HSE06 + SOC gives holes in KSb2 (C2/m) a S (300 K, doping 1e+18 cm⁻³) of 600 uV/K, a S (300 K, doping 1e+19 cm⁻³) of 403 uV/K, a S (300 K, doping 1e+20 cm⁻³) of 209 uV/K and a S (300 K, doping 1e+21 cm⁻³) of 42 uV/K. r2SCAN + SOC gives hole carriers in NaGaGe2O6 pyroxene a S (300 K, doping 1e+18 cm⁻³) of 675 uV/K, a S (300 K, doping 1e+19 cm⁻³) of 478 uV/K, a S (300 K, doping 1e+20 cm⁻³) of 284 uV/K and a S (300 K, doping 1e+21 cm⁻³) of 132 uV/K. HSE06 + SOC predicts that free carriers (electrons) in Sr(N3)2 (Fddd) has a S (300 K, doping 1e+18 cm⁻³) of -481 uV/K, a S (300 K, doping 1e+19 cm⁻³) of -286 uV/K, a S (300 K, doping 1e+20 cm⁻³) of -116 uV/K and a S (300 K, doping 1e+21 cm⁻³) of -31 uV/K. HSE06 + SOC predicts that hole carriers in Li2Sr6Cr2ON8 (P-1) has a S (300 K, doping 1e+18 cm⁻³) of 690 uV/K, a S (300 K, doping 1e+19 cm⁻³) of 493 uV/K, a S (300 K, doping 1e+20 cm⁻³) of 299 uV/K and a S (300 K, doping 1e+21 cm⁻³) of 120 uV/K.